Task: estimate the r²SCAN result for trigonal intermetallic Sc₃RhIr₂ (No. 164).
Answer: energy above hull 1 meV/atom, cohesive energy 6.41 eV/atom, states at Fermi level 0.26 per eV per atom, unenhanced Sommerfeld coefficient 3.72 mJ/(mol K²), density 10.4 g/cm³ and formation energy with spin-orbit coupling -1.099 eV/atom

Task: estimate the r²SCAN+U result for monoclinic NiCrO₄·H₂O (No. 15).
Answer: vibrational entropy (50 K) 9.0 J/(mol K), vibrational entropy (100 K) 35.1 J/(mol K), vibrational entropy (200 K) 91.8 J/(mol K), vibrational entropy (298 K) 141.3 J/(mol K), vibrational entropy (600 K) 252.9 J/(mol K) and vibrational entropy (1000 K) 349.2 J/(mol K)